## W₂Rh₉Pt in P4/mmm
r²SCAN results
n(W 5d) per atom summed over filled states: 4.7
E_F-referenced center of mass of the occupied W 5d partial DOS: -3.62 eV
n(Rh 4d) per atom summed over filled states: 8.2
E_F-referenced center of mass of the occupied Rh 4d partial DOS: -3.19 eV
n(Pt 5d) per atom summed over filled states: 8.9
E_F-referenced center of mass of the occupied Pt 5d partial DOS: -3.33 eV

## Bi₂(SO₄)₃ in R3̄c
r²SCAN results
n(O 2p) per atom summed over filled states: 4.9
mean energy of the filled oxygen 2p states measured from the valence band edge: -3.12 eV

## CoZnSn in Pnma
r²SCAN results
n(Co 3d) per atom summed over filled states: 8.1
E_F-referenced center of mass of the occupied Co 3d partial DOS: -1.66 eV
n(Zn 3d) per atom summed over filled states: 10
E_F-referenced center of mass of the occupied Zn 3d partial DOS: -7.47 eV
n(Sn 5s) per atom summed over filled states: 1.6
E_F-referenced center of mass of the occupied Sn 5s partial DOS: -7.89 eV

## Y₄CoTe in Pnma
r²SCAN results
n(Y 4d) per atom summed over filled states: 2.2
E_F-referenced center of mass of the occupied Y 4d partial DOS: -1.56 eV
n(Co 3d) per atom summed over filled states: 7.8
E_F-referenced center of mass of the occupied Co 3d partial DOS: -1.92 eV
n(Te 5s) per atom summed over filled states: 1.6
E_F-referenced center of mass of the occupied Te 5s partial DOS: -12.49 eV